Task: estimate the DFT-r2SCAN result for orthorhombic PtZr3C (space group Cmcm, no. 63).
Answer: unscreened plasma energy of the conduction electrons 2.97 eV, lowest principal unscreened plasma frequency 2.18 eV, lowest bulk plasmon energy 15.42 eV, −ε1/ε2 at 633 nm 0.10, absorptance averaged over the solar spectrum in the opaque limit 44 % and daylight transmission at 10 nm thickness 28 %

Task: estimate the DFT-r2SCAN result for hexagonal VHf6As2 (space group P-62m, no. 189).
Answer: unscreened plasma energy of the conduction electrons 2.28 eV, lowest principal unscreened plasma frequency 2.21 eV, lowest bulk plasmon energy 18.90 eV, −ε1/ε2 at 633 nm 0.02, absorptance averaged over the solar spectrum in the opaque limit 43 % and daylight transmission at 10 nm thickness 22 %